Simulation summary

KDP-type NH$_6$AsO$_4$ | r2SCAN shifted to the HSE06 gap | onset of direct absorption at 1 per μm: 6.73 eV | computed onset above band gap: 0.40 eV | onset of direct absorption at 10 per μm: 7.28 eV | direct absorption at 589 nm: 0.00 per μm | efficiency of an ideal solar cell 0.5 μm thick by direct absorption: 0.0 %